DFT results

We ran DFT-r2SCAN on BaMg2GaGe (I4mm) and found that its free-carrier plasma energy without interband screening is 3.69 eV, its minimum unscreened plasma energy over polarizations is 2.80 eV, its lowest plasmon energy ħω_pl is 11.73 eV, its localised surface plasmon Q factor (−ε_1/ε_2) for 633 nm light is 0.02, its α_s (opaque sample) is 49 % and its daylight transmittance of a 10 nm film is 31 %.
We ran DFT-r2SCAN on AgPt₅Sc₆ (Immm) and found that its free-carrier plasma energy without interband screening is 5.37 eV, its minimum unscreened plasma energy over polarizations is 4.84 eV, its lowest plasmon energy ħω_pl is 12.16 eV, its localised surface plasmon Q factor (−ε_1/ε_2) for 633 nm light is 0.99, its α_s (opaque sample) is 36 % and its daylight transmittance of a 10 nm film is 56 %.
We ran DFT-r2SCAN on BiPdMg₂ (Pmma) and found that its free-carrier plasma energy without interband screening is 5.86 eV, its minimum unscreened plasma energy over polarizations is 4.55 eV, its lowest plasmon energy ħω_pl is 10.40 eV, its localised surface plasmon Q factor (−ε_1/ε_2) for 633 nm light is 0.90, its α_s (opaque sample) is 28 % and its daylight transmittance of a 10 nm film is 34 %.
When Zn₄Mg₃Ca (Pmma) is calculated with DFT-r2SCAN, the free-carrier plasma energy without interband screening is 5.74 eV, the minimum unscreened plasma energy over polarizations is 5.45 eV, the lowest plasmon energy ħω_pl is 11.36 eV, the localised surface plasmon Q factor (−ε_1/ε_2) for 633 nm light is 1.5, the α_s (opaque sample) is 18 % and the daylight transmittance of a 10 nm film is 24 %.
We ran DFT-r2SCAN on Ga₄Co₃Mn (P4/mmm) and found that its free-carrier plasma energy without interband screening is 4.11 eV, its minimum unscreened plasma energy over polarizations is 3.03 eV, its lowest plasmon energy ħω_pl is 18.77 eV, its α_s (opaque sample) is 48 %, its daylight transmittance of a 10 nm film is 28 % and its hyperbolic bandwidth is 0.00 eV.
We ran DFT-r2SCAN on NdNi2As2 (P4/nmm) and found that its free-carrier plasma energy without interband screening is 3.95 eV, its minimum unscreened plasma energy over polarizations is 3.20 eV, its lowest plasmon energy ħω_pl is 17.26 eV, its α_s (opaque sample) is 45 %, its daylight transmittance of a 10 nm film is 26 % and its hyperbolic bandwidth is 0.00 eV.
When Ni₃Ba₂As₄ (Fmmm) is calculated with DFT-r2SCAN, the free-carrier plasma energy without interband screening is 2.33 eV, the minimum unscreened plasma energy over polarizations is 0.50 eV, the lowest plasmon energy ħω_pl is 0.81 eV, the transparency window width above the plasmon energy is 0.00 eV, the α_s (opaque sample) is 60 % and the daylight transmittance of a 10 nm film is 31 %.
When AlCuRhMg₃Y₃ (P6̄) is calculated with DFT-r2SCAN, the free-carrier plasma energy without interband screening is 3.23 eV, the minimum unscreened plasma energy over polarizations is 2.54 eV, the lowest plasmon energy ħω_pl is 12.59 eV, the localised surface plasmon Q factor (−ε_1/ε_2) for 633 nm light is 0.45, the α_s (opaque sample) is 36 % and the daylight transmittance of a 10 nm film is 27 %.